DFT results

r2SCAN+rVV10 gives K4GaCl5 [I4/m] a unit cell volume (20 atoms) of 591.8 Å³. HSE06 gives CsZr2N3 [I4/mmm] a unit cell volume (Z = 2) of 196.1 Å³ and a volume per atom of 16.34 Å³. PET-OMAD-S (machine-learned potential) predicts that Ta5NbN6 [Cm] has a unit cell volume of 270.2 Å³ and a number of atoms in the cell of 24. r2SCAN+rVV10 gives CsPt2Bi2 [I4/mmm] a unit cell volume of 303.2 Å³ and a number of atoms in the cell of 10.